First-principles data

| crystal | symmetry | case | theory | result | measured |
|---|---|---|---|---|---|
| W2SnS3Se3 | Cm | - | r²SCAN+D3(BJ) | lowest zone-center optical phonon frequency (negative if imaginary) 51.18 1/cm | - |
| Heusler Co2FeSn | - | - | DFT-r2SCAN | local magnetic moment on Co 1.55 μ_B; local magnetic moment on Fe 3.19 μ_B | - |
| Na2CdSnSSe3 | Cm | - | DFT-HSE06 | volume per atom 29.7 A^3/atom | - |
| shandite-type Co3In2S2(10-11) slab | - | terminated by a half-occupied layer of CoIn, with S beneath | DFT-r2SCAN | Co surface-atom displacement along the outward normal, referenced to the slab center -0.18 angstrom; In surface-atom displacement along the outward normal, referenced to the slab center -0.09 angstrom | - |
| Rh3Cu2Sb | P-3m1 | - | r²SCAN+rVV10 | mass density 11.15 g cm⁻³; energy relative to competing phases 3 meV atom⁻¹; atomization energy per atom 4.97 eV atom⁻¹; total DOS at the Fermi energy 0.65 per eV per atom | - |
| Ti2Cu3Al | P63/mmc | - | DFT-r2SCAN | magnitude of the Cu quadrupole coupling constant 4.73 MHz; maximum copper nuclear quadrupole resonance (NQR) frequency 2.43 MHz; electric field gradient V_zz at Al 0.11 ×10²¹ V/m²; EFG asymmetry parameter η at the Al site 0.00; magnitude of the Al quadrupole coupling constant 0.376 MHz; maximum aluminum nuclear quadrupole resonance (NQR) frequency 0.113 MHz | - |
| Rb2WI2Br4 | I4/mmm | - | r²SCAN+U+rVV10 | energy above hull (E_hull) 7 meV atom⁻¹; mass density 4.88 g cm⁻³ | - |
| LiI (lithium iodide) | P63/mmc | - | r²SCAN+rVV10 | energy above hull (E_hull) 0.0 meV atom⁻¹; atomization energy per atom 2.90 eV atom⁻¹; mass density 4.21 g cm⁻³; SOC-corrected formation energy -1.349 eV atom⁻¹ | LiI (Fm-3m): cohesive energy = 128 kcal/mol, or 2.78 eV per atom, density = 4.061 g/cm³ (single crystal, 298 K); LiI (NaCl type, Fm-3m): formation enthalpy = -271.1 kJ/mol (298 K) |